Simulation summary

Crystal & Symmetry & Method & Result \\
\hline
NaBeN & Pnma & r²SCAN+rVV10 & cell volume (Z = 4) 140.2 Å³; volume per atom 11.68 Å³ \\
VW & Fd-3m & r2SCAN & cell volume (Z = 8) 233.3 Å³ \\
Y$_{3}$Zr$_{3}$CuTe$_{2}$ & P$\bar{6}$2m & r2SCAN & cell volume 220.1 Å³; number of formula units Z 1 \\
Sn$_{6}$Ge$_{8}$SiC$_{5}$ & Pm & PBEsol & cell volume 398.0 Å³; number of formula units Z 1 \\
NbNiSi & Imma & PBEsol & cell volume (Z = 4) 154.1 Å³ \\
Cd6S5Se & R3m & PET-MAD-S 1.6 (machine-learned potential) & cell volume (hexagonal axes, Z = 3) 932.7 Å³ \\
Gd2Au2Sn & P4/mbm & SevenNet-0 (machine-learned potential) & cell volume 246.1 Å³; number of formula units Z 2; volume per atom 24.61 Å³ \\
Al$_{2}$In$_{4}$N$_{3}$P$_{3}$ & Cm & PET-OMat-S (machine-learned potential) & cell volume (24 atoms) 452.5 Å³ \\